| crystal | space group | method | remark | result |
|---|---|---|---|---|
| monoclinic In3 La2 S6 Y1 | C2/m | PET-OMat-S (machine-learned potential) | - | unit cell volume 675.6 Å³; number of atoms in the cell 24 |
| hexagonal Ba1 Bi1 K1 | P63/mmc | PET-MAD-S 1.6 (machine-learned potential) | - | unit cell volume (6 atoms) 244.8 Å³ |
| tetragonal Au1 Cd1 Cu1 Si1 Te4 | I-4 | HSE06+D3 | - | cell volume (16 atoms) 446.9 Å³ |
| monoclinic Cl1 I3 Pb1 Tl2 | Cm | HSE | - | unit-cell volume 643.8 Å³; number of atoms in the cell 14 |
| orthorhombic As1 Hg1 Li1 | Pnma | r²SCAN+rVV10 | - | unit cell volume (Z = 4) 252.5 Å³; volume per atom 21.04 Å³ |
| tetragonal Al1 Pd2 Zn1 | I4/mmm | r²SCAN | - | cell volume V 225.0 Å³; number of atoms in the cell 16; volume per atom 14.06 Å³ |
| cubic Co1 Cu1 Mo6 | Pm-3 | GGA-PBEsol | - | cell volume V (8 atoms) 113.6 Å³ |
| rhombohedral B1 K3 Se3 | R3m | HSE | - | conventional cell volume (hexagonal axes, Z = 3) 748.4 Å³ |
| La4TaN5 | I4/m | r²SCAN | - | cell volume 327.0 Å³; number of formula units Z 2 |
| SrPrInS4 | Pnma | r²SCAN+rVV10 | - | cell volume V (28 atoms) 668.1 Å³ |
| monoclinic Au1 Se3 Tl1 Zr1 | P21/m | r²SCAN+rVV10 | - | cell volume V 298.9 Å³; number of formula units Z 2 |
| monoclinic Mo5 O8 Sr1 | P21/c | r²SCAN | - | cell volume V (Z = 4) 653.0 Å³; volume per atom 11.66 Å³ |
| ZrAgSn | Pnma | r²SCAN | - | unit cell volume (Z = 4) 249.1 Å³; volume per atom 20.76 Å³ |
| monoclinic Ag1 As2 | P21/c | r²SCAN | - | unit cell volume (Z = 4) 274.4 Å³ |
| monoclinic Al1 As2 In4 Sb3 | Cm | PET-MAD-S 1.6 (machine-learned potential) | - | unit cell volume 620.8 Å³; number of atoms in the cell 20; volume per atom 31.04 Å³ |
| BaNiTiO4 | P-1 | r²SCAN+U | - | unit-cell volume 348.0 Å³; number of atoms in the cell 28 |
| Ag2HgGeSSe3 | Cm | LDA | - | volume of the conventional unit cell (16 atoms) 387.5 Å³ |
| monoclinic ordered In0.25Al0.75P | Cm | GGA-PBEsol | - | unit cell volume 345.3 Å³; number of atoms in the cell 16 |
| monoclinic Al1 As5 Ga6 N2 | Cm | GGA-PBEsol | - | volume of the conventional unit cell (Z = 2) 526.9 Å³ |
| trigonal In1 Mg1 Pd1 Sb3 | P3m1 | r²SCAN+rVV10 | - | cell volume V (18 atoms) 489.2 Å³ |
| orthorhombic Hf1 Pd1 Si1 | Pnma | r²SCAN | - | unit cell volume (Z = 4) 192.2 Å³ |
| trigonal Al3 O2 S1 Y9 | P-3m1 | HSE | - | cell volume V (15 atoms) 340.4 Å³ |
| rhombohedral Bi1 Cl3 He1 | R3c | r²SCAN+rVV10 | - | volume of the unit cell (hexagonal axes) 761.7 Å³; number of atoms in the cell 30 |
| tetragonal Br1 Ca2 Cl1 O2 Zn1 | I4mm | r²SCAN | - | cell volume 247.9 Å³; number of formula units Z 2; volume per atom 17.71 Å³ |
| tetragonal Cu1 Pt4 | I4/m | r²SCAN-L | - | volume of the conventional unit cell (Z = 2) 150.0 Å³ |
| tetragonal P1 Ta1 | I41md | HSE | - | cell volume 124.7 Å³; number of atoms in the cell 8 |
| rhombohedral Re1 S1 Se1 | R3m | PBE+D3(BJ) | - | cell volume V (hexagonal axes, Z = 3) 160.9 Å³ |
| monoclinic As1 Cu2 S4 Sb1 | P21/c | r²SCAN | - | volume of the unit cell (Z = 4) 641.6 Å³ |
| Cs2SiBrI5 | I4mm | LDA | - | unit cell volume 657.5 Å³; number of formula units Z 2 |
| Sc3CP | Cmcm | PET-OMAD-S (machine-learned potential) | - | conventional cell volume (Z = 4) 321.7 Å³; volume per atom 16.08 Å³ |
| tetragonal Co2 Ga3 Hf1 Ni2 | P-4m2 | MACE-MPA-0 (machine-learned potential) | doubtful: it relaxed to a cell whose proportions differ from the given one's by over 8% | unit-cell volume (Z = 1) 104.3 Å³ |
| orthorhombic Au1 Cu3 La2 | Fmmm | r²SCAN | - | unit cell volume 1041 Å³; number of formula units Z 8 |